Computed values

When Ca3SbP [Pnma] is calculated with r²SCAN+rVV10, the E above hull is 0.0 meV atom⁻¹, the cohesive energy per atom is 3.88 eV per atom, the ρ is 2.99 g/cc and the E_form (SOC) is -1.287 eV per atom.